First-principles data

Formula, Symmetry, System, Method, Remark, Seebeck coefficient at 600 K (doping 1e+18 per cm³) [μV/K], Seebeck coefficient at 600 K (doping 1e+19 per cm³) [μV/K], Seebeck coefficient at 600 K (doping 1e+20 per cm³) [μV/K], Seebeck coefficient at 600 K (doping 1e+21 per cm³) [μV/K]
C4H6FKN2O6S, "P-1, No. 2", valence-band holes, HSE06 + spin-orbit coupling, "The holes are so heavy that they may hop rather than move in bands, which the calculation assumes", 758, 560, 361, 155
HfTiO4, P-1, holes, r2SCAN + spin-orbit coupling, -, 798, 600, 403, 220
ZnCl2, "I-42d, No. 122", valence-band holes, r2SCAN + spin-orbit coupling, -, 778, 579, 383, 199
Rh2O3, "Pbcn, No. 60", electrons in the conduction band, r2SCAN + spin-orbit coupling, "The undoped crystal's own electrons and holes change the coefficient by 10 μV/K or more up to 10¹⁹ per cm³ at 900 K, and the second set's often at heavier doping and lower temperature too. Those values hang on the gap, and on giving electrons and holes the same relaxation time. r2SCAN usually makes a gap too narrow. HSE06 gives these bands a gap of 2.53 eV", -718, -522, -326, -149
Sr3W2O9, C2/c, electrons, HSE06 + spin-orbit coupling, -, -627, -430, -241, -106
Ba2ScSbO6, Fm-3m, electrons, r2SCAN + spin-orbit coupling, -, -610, -412, -221, -75
LaPdScTe3, "P2_1/m, No. 11", electrons in the conduction band, r2SCAN + spin-orbit coupling, "The undoped crystal's own electrons and holes change the coefficient by 10 μV/K or more up to 10²⁰ per cm³ at 300 K, up to 10²⁰ at 600 K and up to 10²⁰ at 900 K, and the second set's often at heavier doping and lower temperature too. Those values hang on the overlap, and on giving electrons and holes the same relaxation time. r2SCAN can close a real gap. HSE06 gives these bands no gap", -11, -14, -39, -46
AgC6F5, "Cmcm, No. 63", electrons in the conduction band, HSE06 + spin-orbit coupling, -, -757, -558, -360, -160